Compound; Space group; Case; Theory; Remark; Result
Nb2O3F3; R-3m; -; r²SCAN; -; "Drude plasma energy ħΩ_p 3.43 eV; Fermi velocity v_F (rms) 4.69 ×10⁵ m/s; bulk resistivity × electron mean free path 19.8 ×10⁻¹⁶ Ω m²; lowest Drude plasma frequency 2.82 eV; largest principal plasma frequency 3.70 eV; ρ × λ (best axis) 17.7 ×10⁻¹⁶ Ω m²"
half-Heusler HoPdBi; -; O dopant on a Bi site, Δμ at the growth limit of lowest defect ΔH_f; r2SCAN with HSE06 band edges; -; formation energy (charge -1, Fermi level at VBM) 4.27 eV
Re(10-10) (P6_3/mmc) deposited on B6O(10-11) (R-3m); -; -; r2SCAN+rVV10; this method failed a lab check: work of separation; ideal work of separation 3.94 J/m2
a-O-Al (40 at.% Al, balance O); -; interstitial Ti, mean value for the sites sampled; HSE06; "this method missed its lab check; a learned potential made the glass"; "vertical trap level above the valence band edge for q = 0 → +1 2.78 eV; E_CBM − ε_vert(0→+1) 2.62 eV"
CuAu-ordered CuAlS2; -; hole-type charge carriers; r2SCAN + spin-orbit coupling; -; maximum S²σ/τ at room temperature for abs(S) ≥ 100 μV/K 11 ×10¹⁰ W/(m K² s)
Sn3Ge2; I41/amd; -; r²SCAN; -; theoretical electronic band gap 0.0 eV
kesterite Ag2ZnSnTe4; -; wavelength: 840, thickness: 500, diameter: 5, bias: 0, gap: HSE06, bands: semilocal; HSE06, with r2SCAN's spin-orbit correction; -; theoretical energy gap of the photodiode's absorbing layer 0.70 eV
a-Se0.61Ge0.31Si0.08; -; -; HSE06; a learned potential made the glass; theoretical energy gap excluding band tails 2.238 eV